Simulation summary

Al4MoW2Ge2 (C2) was studied in r²SCAN, where its Ge 4s orbital occupancy per atom equals 1.2, its mean energy of the filled germanium 4s states measured from the Fermi level equals -9.00 eV, its Ge 4p orbital occupancy per atom equals 2.8 and its mean energy of the filled germanium 4p states measured from the Fermi level equals -4.06 eV.
BaGdAgSeS2 (Cmcm) was studied in r2SCAN+rVV10, where its Ag 4d orbital occupancy per atom equals 9.8, its occupied Ag 4d band center relative to the valence band maximum equals -3.91 eV, its Ba 5p orbital occupancy per atom equals 6.0, its occupied Ba 5p band center relative to the valence band maximum equals -12.67 eV, its Gd 5d orbital occupancy per atom equals 1.9 and its Gd 4f orbital occupancy per atom equals 7.1.
Within r²SCAN, In4SrBa5 (P4/mmm) is found to have a Ba 5p orbital occupancy per atom of 6.0, a mean energy of the filled barium 5p states measured from the Fermi level of -14.19 eV, an In 5s orbital occupancy per atom of 1.7, a mean energy of the filled indium 5s states measured from the Fermi level of -5.01 eV, an In 5p orbital occupancy per atom of 2.7 and a mean energy of the filled indium 5p states measured from the Fermi level of -0.98 eV.
Within r2SCAN+rVV10, BiBa2Sb2 (P4/mbm) is found to have a Sb 5s orbital occupancy per atom of 1.8, a mean energy of the filled antimony 5s states measured from the Fermi level of -9.18 eV, a Sb 5p orbital occupancy per atom of 4.1 and a mean energy of the filled antimony 5p states measured from the Fermi level of -2.55 eV.
Within r²SCAN, PtK2O2 (Immm) is found to have a K 3p orbital occupancy per atom of 5.9, an occupied K 3p band center relative to the valence band maximum of -14.38 eV, a Pt 5d orbital occupancy per atom of 8.4, an occupied Pt 5d band center relative to the valence band maximum of -2.71 eV, an O 2p orbital occupancy per atom of 5.1 and an occupied O 2p band center relative to the valence band maximum of -3.71 eV.
Within r²SCAN, Co4Ge5 (P21/m) is found to have a Co 3d orbital occupancy per atom of 8.0, a mean energy of the filled cobalt 3d states measured from the Fermi level of -1.69 eV, a Ge 4s orbital occupancy per atom of 1.4, a mean energy of the filled germanium 4s states measured from the Fermi level of -8.99 eV, a Ge 4p orbital occupancy per atom of 2.8 and a mean energy of the filled germanium 4p states measured from the Fermi level of -4.11 eV.
Within r²SCAN, V2PdAgS4 (P-3m1) is found to have an Ag 4d orbital occupancy per atom of 9.8, a mean energy of the filled silver 4d states measured from the Fermi level of -4.85 eV, a Pd 4d orbital occupancy per atom of 9.1, a mean energy of the filled palladium 4d states measured from the Fermi level of -2.23 eV, a V 3d orbital occupancy per atom of 3.9 and a mean energy of the filled vanadium 3d states measured from the Fermi level of -2.37 eV.
Within r²SCAN, TaEu2KO6 (C2/m) is found to have a Ta 5d orbital occupancy per atom of 2.4, an occupied Ta 5d band center relative to the valence band maximum of -3.99 eV, an O 2p orbital occupancy per atom of 4.9 and an occupied O 2p band center relative to the valence band maximum of -2.56 eV.
CrAlMg14O16 (Pmmm) was studied in r2SCAN+U, where its Al 3p orbital occupancy per atom equals 0.7, its occupied Al 3p band center relative to the valence band maximum equals -9.16 eV, its Cr 3d orbital occupancy per atom equals 5.0, its occupied Cr 3d band center relative to the valence band maximum equals -2.05 eV, its O 2p orbital occupancy per atom equals 5.5 and its occupied O 2p band center relative to the valence band maximum equals -7.32 eV.
SnZn4La5 (P4/mmm) was studied in r²SCAN, where its Sn 5s orbital occupancy per atom equals 1.4, its mean energy of the filled tin 5s states measured from the Fermi level equals -7.19 eV, its Sn 5p orbital occupancy per atom equals 2.7 and its mean energy of the filled tin 5p states measured from the Fermi level equals -1.95 eV.
C14H10FNO2 (P21) was studied in r2SCAN+rVV10, where its C 2p orbital occupancy per atom equals 2.7, its occupied C 2p band center relative to the valence band maximum equals -5.36 eV, its H 1s orbital occupancy per atom equals 0.7, its occupied H 1s band center relative to the valence band maximum equals -6.01 eV, its O 2p orbital occupancy per atom equals 4.3 and its occupied O 2p band center relative to the valence band maximum equals -3.83 eV.
Within r2SCAN+rVV10, LiBC2O4F2·2H2O (P21/c) is found to have an O 2p orbital occupancy per atom of 4.8, an occupied O 2p band center relative to the valence band maximum of -3.51 eV, a F 2p orbital occupancy per atom of 5.5 and an occupied F 2p band center relative to the valence band maximum of -4.06 eV.